Computed values

Crystal & Symmetry & Functional & Energy above the hull (EAH) [meV atom⁻¹] & Atomization energy per atom [eV per atom] & Density of states at the Fermi energy [per eV per atom] & Band value of the electronic specific heat coefficient [mJ/(mol K²)] & Theoretical density [g/cc] & E$_{form}$ (SOC) [eV per atom] \\
\hline
ScRh$_{2}$Ir & #65 & r²SCAN & 86 & 6.08 & 0.73 & 6.92 & 12.41 & -0.572 \\
Mn3Sn2 & Pnma & r²SCAN & 0.0 & 3.30 & 0.58 & 6.85 & 7.24 & -0.061 \\